Calculated properties

hcp Pb (space group P6<sub>3</sub>/mmc, No. 194); N12; density of states within about 0.2 eV of the Fermi level: 0.554 states/eV per atom; mean Fermi velocity: 11.55 10⁵ m/s
cubic SrZrO<sub>3</sub> (110) on a rhombohedral GaF<sub>3</sub> (10-14) substrate; r2SCAN+rVV10; work of separation: 2.06 J/m²; shortest distance across: 1.78 Å; interface dipole: -2.61 eV
CuInSiSe4 (space group I-4); r2SCAN+rVV10 and r2SCAN; electron Frohlich coupling: 0.378; electron polaron binding: 9.4 meV; electron polaron mass: 0.21 m_e; hole Frohlich coupling: 0.705; hole polaron binding: 18 meV; hole polaron mass: 0.92 m_e
RbNaZnS<sub>2</sub> (space group C2/c, No. 15), at the lattice parameters of CsNaZnS<sub>2</sub>; DFT-PBEsol (remark: without LO-TO splitting); highest zone-center phonon: 317 cm⁻¹
Cu<sub>3</sub>NbTe<sub>3</sub>S (space group R3m, No. 160); r2SCAN+rVV10; mean Bader basin volume (Cu): 15.6 Å³; mean Bader basin volume (Nb): 15.0 Å³; mean Bader basin volume (Te): 35.5 Å³; mean Bader basin volume (S): 26.5 Å³
Co<sub>2</sub>PdPt<sub>3</sub> (space group P4/mmm, No. 123); DFT-r2SCAN; states at Fermi level with spin-orbit coupling: 0.80 per eV per atom
β-SiB<sub>3</sub> (010) deposited on PbFCl-type NdOCl (001); r2SCAN+rVV10 with HSE06 band edges (remark: 4f levels left out); valence offset (film less substrate): 2.58 eV; conduction offset (film less substrate): -1.17 eV
Sc<sub>5</sub>ZrPt<sub>6</sub> (space group Immm, No. 71); DFT-r2SCAN; unscreened plasma energy of free electrons: 6.09 eV; least unscreened plasma energy over polarisations: 5.67 eV; lowest plasmon: 2.58 eV; width of clear window above plasmon: 0.00 eV; plasmonic quality −ε1/ε2 at 633 nm: 0.78; sunlight absorbed by an opaque piece: 36 %
AlNb(PO<sub>4</sub>)<sub>2</sub>(SO<sub>4</sub>) (space group Cc, No. 9); DFT-r2SCAN; energy above hull: 20 meV/atom; cohesive energy: 5.59 eV/atom; density: 2.99 g/cm³
ThSbSe (space group P4/nmm, No. 129); r2SCAN, intrinsic part, bands filled at 300 K; spin Hall conductivity in r2SCAN with the spin along its own flow: 68 ħ/e S/cm; spin Hall conductivity in r2SCAN: -51 ħ/e S/cm
CuNiAuO4 (space group Imma), at 600 K; r2SCAN+U; median free path (heat carriers): 25 nm; median speed (heat carriers): 2.5 km/s; median lifetime (heat carriers): 8.0 ps
AsTeS<sub>2</sub> (space group P1, No. 1), (10-1) facet; r2SCAN+D4; surface energy: 0.3 J/m²
KMoO<sub>2</sub> (space group R-3m, No. 166); r2SCAN+U; magnetic moment: 0.0 μB per atom
Y<sub>3</sub>Ir<sub>4</sub>P<sub>4</sub> (space group Immm, No. 71); DFT-r2SCAN; reflectance (450 nm): 42 %; reflectance (550 nm): 41 %; reflectance (633 nm): 43 %; reflectance (650 nm): 43 %
BaLa<sub>2</sub>MgCo (space group P4/mmm, No. 123); DFT-r2SCAN; electrons per atom (filled shells, Ba 5p): 5.9; band centre from the Fermi level (filled shells, Ba 5p): -14.30 eV; electrons per atom (filled shells, La 5d): 2.6; band centre from the Fermi level (filled shells, La 5d): -1.48 eV; electrons per atom (filled shells, La 4f): 0.2; band centre from the Fermi level (filled shells, La 4f): -1.22 eV
Zr<sub>4</sub>PN<sub>2</sub>S (space group P-6m2, No. 187); DFT-r2SCAN; field gradient Vzz (P): -0.39 ×10²¹ V/m²; field gradient's asymmetry (P): 0.00; field gradient Vzz (N): 0.01 ×10²¹ V/m²; field gradient Vzz (S): 3.20 ×10²¹ V/m²; field gradient's asymmetry (S): 0.00; quadrupole coupling size (S): 5.38 MHz